First-principles data

Calculations on Ag6SiO4(SO4) [I4_1/amd] with DFT-r2SCAN yield a mean phonon frequency of 347 cm-1, a Debye temperature of the mean phonon frequency of 666 K, a widest phonon gap of 195 cm-1, a zero point energy of 64.6 meV/atom and an isochoric specific heat at 298 K of 0.366 J/(g K).
Calculations on LiPdRhO4 [Imma] with DFT-r2SCAN yield an energy above hull of 14 meV/atom, a cohesive energy of 4.32 eV/atom and a density of 6.01 g/cm³.
With r2SCAN+rVV10, we obtain for Ta3VSe8 [R-3m] a largest spin moment within a sphere of 1.87 μB.
With DFT-HSE06, we obtain for Ge2ON2 [Pnma] a calculated least direct gap of 2.53 eV and a calculated band gap with spin-orbit coupling of 2.38 eV.
Calculations on Ba3YFe2O9 [P3m1] with r2SCAN+U yield a highest phonon frequency of 771 cm-1, a mean phonon frequency of 297 cm-1, a Debye temperature of the mean phonon frequency of 570 K, a widest phonon gap of 12 cm-1, a zero point energy of 55.3 meV/atom and an isochoric specific heat at 298 K of 0.405 J/(g K).
Calculations on NbZrW [Imma] with PET-MAD-S 1.6 (machine-learned potential) yield a formation energy of 0.36 eV/atom.
Calculations on hole carriers in double perovskite Cs2NaYBr6 with HSE06 + spin-orbit coupling yield a highest power factor over relaxation time (300 K) of 18 ×10¹⁰ W/(m K² s), a highest power factor over relaxation time (600 K) of 33 ×10¹⁰ W/(m K² s) and a highest power factor over relaxation time (900 K) of 39 ×10¹⁰ W/(m K² s).
Calculations on Zn2Bi2O7 [C2/m] (constrained to the Zn2V2O7 lattice) with DFT-r2SCAN yield a mean distance to the nearest neighbour of 1.938 Å and a mean distance from the Bi site to its 4 nearest neighbours of 1.964 Å.
Calculations on Mg on the Zn site (Mg_Zn) in Zr2AuZn [I4/mmm] (1 of 8 replaced) with DFT-r2SCAN yield a substitution energy of 0.58 eV.
With DFT-r2SCAN, we obtain for MgAu5Zn6 [Immm] a resistivity times mean free path along worst axis of 12.5 ×10⁻¹⁶ Ω m².
With DFT-r2SCAN, we obtain for Zr2Zn3Al [Fmmm] a states at the Fermi level per eV per atom of its element (Zr 4d) of 1.00, a states at the Fermi level per eV per atom of its element (Zn 3d) of 0.016 and a states at the Fermi level per eV per atom of its element (Al 3p) of 0.15.
Calculations on Rb2AgBr3Cl [Amm2] with r2SCAN+rVV10 yield an energy above hull of 49 meV/atom, a cohesive energy of 2.86 eV/atom and a density of 3.73 g/cm³.
Calculations on KAg2MnBr6 [P1] with DFT-HSE06 yield a calculated band gap of 0.39 eV.
With r2SCAN+rVV10, we obtain for BeAl2Sn2N4 [Pmc2_1] a volume of 12.9 Å³/atom.
With DFT (LDA), we obtain for the (100) surface of K2CaBr4 [C2/m] (6.1 Å film) a surface electron affinity of 1.96 eV.
With DFT-r2SCAN, we obtain for Hf3Zr3FeAl2 [P-62m] a states at the Fermi level of 0.95 per eV per atom.